DFT results

Calculations on NiAs-type titanium arsenide with vdW-DF3-opt1 yield a unit cell volume (4 atoms) of 69.45 Å³ and a volume per atom of 17.36 Å³. Calculations on monoclinic SnMgCu2S2Se2 (space group C2) with r²SCAN yield a unit cell volume of 355.5 Å³ and a number of atoms in the cell of 16.